{"formula": "Au₁₄SbAs", "sg": "Amm2, No. 38", "xc": "r2SCAN", "ΔEf [eV per atom]": 0.09}
{"formula": "AgLaPdPtAl₂", "sg": "P2/m, No. 10", "case": "1/1 superlattice", "xc": "optB88-vdW", "remark": "doubtful: it includes the strain energy of another functional's geometry", "ΔEf [eV per atom]": -0.82}
{"formula": "Ag2Cu3Zn", "sg": "P4/mmm", "xc": "HSE06", "ΔEf [eV per atom]": 0.02}
{"formula": "BaSrAg₄Al₂", "sg": "Amm2, No. 38", "case": "1/1 superlattice", "xc": "PBEsol", "ΔEf [eV per atom]": -0.21}
{"formula": "Co₂B", "sg": "I4/mcm, No. 140", "xc": "r2SCAN", "ΔEf [eV per atom]": -0.18}
{"formula": "Hg₅ZnSe₂Te₄", "sg": "P3m1, No. 156", "xc": "WC", "remark": "doubtful: it includes the strain energy of another functional's geometry", "ΔEf [eV per atom]": -0.21}
{"formula": "LaRhGeO", "sg": "P4/nmm", "xc": "r2SCAN", "ΔEf [eV per atom]": -2.08}
{"formula": "Lu2I5Cl", "sg": "C2", "xc": "r2SCAN", "ΔEf [eV per atom]": -1.71}
{"formula": "Li2Ag2Cl5", "sg": "Ima2", "xc": "r2SCAN", "ΔEf [eV per atom]": -1.19}
{"formula": "Ga2AlInN2As2", "sg": "Pm", "xc": "vdW-DF3-opt2", "ΔEf [eV per atom]": -0.36}
{"formula": "TlCaInSe₃", "sg": "Cmcm, No. 63", "xc": "r2SCAN+rVV10", "ΔEf [eV per atom]": -1.15}
{"formula": "Ba₂AgZnN", "sg": "P2₁/m, No. 11", "xc": "r2SCAN+rVV10", "ΔEf [eV per atom]": -0.40}
{"formula": "InSnBi", "sg": "R3m, No. 160", "xc": "r2SCAN+rVV10", "ΔEf [eV per atom]": 0.08}
{"formula": "Na₂Mg₅(PO₄)₄", "sg": "P1̄, No. 2", "xc": "r2SCAN", "ΔEf [eV per atom]": -2.78}
{"formula": "Ba₂PF", "sg": "P3m1, No. 156", "xc": "r2SCAN+rVV10", "ΔEf [eV per atom]": -2.25}
{"formula": "TiF₄", "sg": "P2₁/c, No. 14", "measured": "TiF4 (amorphous): formation enthalpy = -1649 kJ/mol", "xc": "r2SCAN+rVV10", "ΔEf [eV per atom]": -3.65}
{"formula": "Sc₃Ru₂Ga", "sg": "P4/mmm, No. 123", "xc": "PBEsol", "ΔEf [eV per atom]": -0.62}
{"formula": "Sr₂CrNpO₆", "sg": "P1̄, No. 2", "xc": "r2SCAN+U", "ΔEf [eV per atom]": -3.09}
{"formula": "HfTiN2O", "sg": "I4mm", "xc": "MS-B86bl", "ΔEf [eV per atom]": -1.99}
{"formula": "CsC₃ON₃", "sg": "P2₁/c, No. 14", "xc": "r2SCAN", "ΔEf [eV per atom]": -0.03}
{"formula": "Ti₆In₂O", "sg": "P3̄m1, No. 164", "case": "initial symmetry P3̄m1", "xc": "HSE06", "remark": "doubtful: it includes the strain energy of another functional's geometry", "ΔEf [eV per atom]": -0.79}
{"formula": "V₅Te₄", "sg": "C2/m, No. 12", "case": "without spin polarization", "xc": "r2SCAN", "ΔEf [eV per atom]": -0.40}
{"formula": "Na₅InC₁₂(BH₄)₂", "sg": "P2₁/m, No. 11", "xc": "r2SCAN+rVV10", "ΔEf [eV per atom]": -0.15}
{"formula": "H₂Cd₂O₃", "sg": "P3̄m1, No. 164", "xc": "HSE06+D3(BJ)", "ΔEf [eV per atom]": -1.06}
{"formula": "KCuTe", "sg": "P6̄m2, No. 187", "xc": "r2SCAN+rVV10", "ΔEf [eV per atom]": -0.68}
{"formula": "CaTiO₃", "sg": "R3c, No. 161", "measured": "CaTiO3 (Pnma): formation enthalpy = -3.4422 eV/atom (298 K)", "xc": "optB88-vdW", "ΔEf [eV per atom]": -3.50}
{"formula": "RbBiS₂", "sg": "R3m, No. 160", "xc": "PET-OMat-S (machine-learned potential)", "ΔEf [eV per atom]": -0.76}
{"formula": "La₄Ir₂Pd", "sg": "C2/m, No. 12", "xc": "r2SCAN", "ΔEf [eV per atom]": -0.76}
{"formula": "bixbyite In₂O₃", "sg": "Ia3̄, No. 206", "measured": "formation enthalpy = -925.79 kJ/mol (cubic, 298.15 K)", "xc": "r2SCAN", "ΔEf [eV per atom]": -1.85}
{"formula": "ilmenite NaBiO₃", "sg": "R3̄, No. 148", "xc": "BEEF-vdW", "ΔEf [eV per atom]": -1.18}
{"formula": "CsNO₂", "sg": "C2, No. 5", "measured": "CsNO2 (Pm-3m): formation enthalpy = -85 kcal/mol (298 K)", "xc": "GAM", "ΔEf [eV per atom]": -0.88}
{"formula": "Fe3PbSb2", "sg": "P-6m2", "xc": "PBEsol", "ΔEf [eV per atom]": 0.18}